{"compound": "BaSr2CaTe4", "space_group": "P2/m", "method": "r2SCAN+rVV10", "phonon free energy at 50 K [meV per atom]": 17, "phonon free energy at 100 K [meV per atom]": 10, "phonon free energy at 200 K [meV per atom]": -20, "phonon free energy at 298 K [meV per atom]": -62, "phonon free energy at 600 K [meV per atom]": -235, "phonon free energy at 1000 K [meV per atom]": -523}
{"compound": "silver indium sulfide", "space_group": "R-3m", "system": "tin at the indium position (SnIn), in the growth that favours it most", "method": "r2SCAN with HSE06 band edges", "remark": "further charges may be stable", "defect formation energy at the valence band maximum (q = +1) [eV]": -0.59}
{"compound": "an amorphous solid of 20.0% Na2O, 80.0% SiO2 by moles", "method": "r2SCAN+rVV10", "remark": "a learned potential made the glass", "vibrational specific heat (harmonic, T = 100 K) [J/(g K)]": 0.332, "vibrational specific heat (harmonic, T = 150 K) [J/(g K)]": 0.491, "vibrational specific heat (harmonic, T = 200 K) [J/(g K)]": 0.616, "vibrational specific heat (harmonic, T = 250 K) [J/(g K)]": 0.717, "vibrational specific heat (harmonic, T = 300 K) [J/(g K)]": 0.799, "vibrational specific heat (harmonic, T = 400 K) [J/(g K)]": 0.923}
{"compound": "CrCoPt6", "space_group": "P4mm", "system": "+2% biaxial strain in the (001) plane, other dimensions held", "method": "PBEsol+DMFT", "largest lasting magnetic moment of any d shell in the paramagnetic regime [μB]": 3.636, "largest instantaneous d-shell magnetic moment [μB]": 3.858}
{"compound": "HfC on a ZnTe(001) substrate", "method": "r2SCAN with HSE06 band edges", "remark": "this method failed a lab check: a barrier's change between two contacts on one III–V crystal; this method failed a lab check: a barrier's change between two nitrides or other such compounds on Si or Ge", "ΦBn [eV]": 0.75, "ΦBp [eV]": 1.20}
{"compound": "Rb2ThCl8", "space_group": "C2/m", "method": "r2SCAN+rVV10", "magnitude of the Th quadrupole coupling constant [MHz]": 1198, "maximum thorium nuclear quadrupole resonance (NQR) frequency [MHz]": 335}
{"compound": "monocalcium aluminate", "space_group": "C2", "method": "r2SCAN", "calculated density [g/cm3]": 2.92, "energy above the convex hull of competing phases [meV per atom]": 39, "atomization energy per atom [eV per atom]": 6.23, "experiment": "CaAl2O4 (orthorhombic): density = 2.98 g/cm³ (single crystal)"}
{"compound": "HfZrMo", "space_group": "I4mm", "system": "(100) surface, 5.0 Å film", "method": "PBEsol", "DOS within ~0.2 eV of EF [states/eV per atom]": 1.290}
{"compound": "vanadium ditelluride", "space_group": "C2/m", "method": "r2SCAN+rVV10", "magnetic moment [μB/atom]": 0.4}
{"compound": "Rb2SnCl6", "space_group": "Fm-3m", "method": "r2SCAN+rVV10", "EFG Vzz (Rb) [×10²¹ V/m²]": 0.00, "EFG Vzz (Sn) [×10²¹ V/m²]": 0.00, "EFG Vzz (Cl) [×10²¹ V/m²]": 15.8, "Cl-site field-gradient asymmetry parameter": 0.00, "magnitude of the Cl quadrupole coupling constant [MHz]": 31.2, "maximum chlorine nuclear quadrupole resonance (NQR) frequency [MHz]": 15.6}
{"compound": "CsScGeS3", "space_group": "P21/m", "method": "r2SCAN+rVV10", "largest phonon frequency in the Brillouin zone [cm⁻¹]": 381, "highest long-wavelength LO phonon frequency ωLO [cm⁻¹]": 381, "mean phonon frequency [cm⁻¹]": 183, "Debye characteristic temperature from the first moment of the phonon spectrum [K]": 351, "width of the largest phonon bandgap [cm⁻¹]": 0, "E_ZPE [meV per atom]": 34.0}
{"compound": "Cs5AsS4Cl2", "space_group": "Amm2", "method": "r2SCAN+rVV10", "ΔEf [eV per atom]": -1.4}
{"compound": "TiSi2(001) [Fddd] on a Sb2Se3(100) substrate", "method": "r2SCAN+rVV10", "closest atomic contact across the interface [Å]": 2.35, "interface dipole barrier [eV]": -0.89}
{"compound": "TiMn3Ir2Al2", "space_group": "P-4m2", "method": "r2SCAN", "remark": "metallic, and in good metals electrons carry most of the heat", "bulk-to-shear modulus ratio": 2.90, "longitudinal sound velocity [km/s]": 4.85, "transverse elastic wave velocity vt [km/s]": 2.36, "average sound velocity [km/s]": 2.65, "Debye temperature (ΘD) [K]": 326, "minimum lattice thermal conductivity [W/m·K]": 0.91}
{"compound": "BaAgBiTe3", "space_group": "P21/m", "system": "hole-type charge carriers", "method": "r2SCAN + spin-orbit coupling", "remark": "The undoped crystal's own electrons and holes change the coefficient by 10 μV/K or more up to 10¹⁸ per cm³ at 300 K, up to 10¹⁹ at 600 K and up to 10²⁰ at 900 K, and the second set's often at heavier doping and lower temperature too. Those values, of which some even have their sign reversed, hang on the gap, and on giving electrons and holes the same relaxation time. r2SCAN usually makes a gap too narrow. HSE06 gives these bands a gap of 0.54 eV", "thermoelectric power (TEP) at 600 K with doping of 1e+18 per cubic centimetre [μV/K]": -139, "thermoelectric power (TEP) at 600 K with doping of 1e+19 per cubic centimetre [μV/K]": 105, "thermoelectric power (TEP) at 600 K with doping of 1e+20 per cubic centimetre [μV/K]": 219}
{"compound": "LiSAF (LiSAF)", "method": "r2SCAN", "frequency of the strongest IR mode [cm⁻¹]": 576, "maximum IR mode intensity [km/mol]": 689, "sum of IR intensities [km/mol]": 2608, "maximum polar-mode LO frequency ωLO [cm⁻¹]": 709}
{"compound": "Y3Ni8Rh", "space_group": "R-3m", "method": "r2SCAN", "occupation n_4d per Y atom": 2.2, "centre of gravity of the occupied Y 4d states with respect to the Fermi energy [eV]": -2.69, "occupation n_3d per Ni atom": 8.8, "centre of gravity of the occupied Ni 3d states with respect to the Fermi energy [eV]": -1.96, "occupation n_4d per Rh atom": 8.4, "centre of gravity of the occupied Rh 4d states with respect to the Fermi energy [eV]": -2.73}
{"compound": "Pd12AlSn3", "space_group": "P4/mmm", "method": "r2SCAN", "Pd 4d contribution to N(EF) in states per eV per Pd atom": 0.53, "Al 3p contribution to N(EF) in states per eV per Al atom": 0.15, "Sn 5s contribution to N(EF) in states per eV per Sn atom": 0.10, "Sn 5p contribution to N(EF) in states per eV per Sn atom": 0.21}
{"compound": "Sc8PtGa2", "space_group": "C2/m", "method": "r2SCAN", "real dielectric function ε1(633 nm)": -4.3, "imaginary part of the dielectric constant at a wavelength of 633 nm": 17}
{"compound": "Sr2CuAu2", "space_group": "C2/m", "method": "r2SCAN", "product of resistivity and electron mean free path along the least favourable axis [×10⁻¹⁶ Ω m²]": 31.7}
{"compound": "In2PSb", "space_group": "R3m", "method": "PET-MAD-S 1.6 (machine-learned potential)", "mean atomic volume [Å³ per atom]": 30}
{"compound": "Ti6Zn2C", "space_group": "P4/mmm", "method": "optPBE-vdW", "DOS within ~0.2 eV of EF [states/eV per atom]": 0.930}
{"compound": "TaNb6", "space_group": "I4/mmm", "method": "GFN1-xTB (tight binding)", "Voigt–Reuss–Hill shear modulus [GPa]": 42.07, "VRH Young's modulus [GPa]": 111.9, "C11 [GPa]": 156.9, "C12 [GPa]": 88.32, "C13 [GPa]": 86.56, "C33 [GPa]": 153.4}
{"compound": "SCBO", "space_group": "I4/mcm", "method": "r2SCAN+U", "E_above_hull [meV per atom]": 25, "calculated density [g/cm3]": 4.08, "experiment": "SrCu2(BO3)2 (tetragonal, I-42m): density = 4.1 g/cm³"}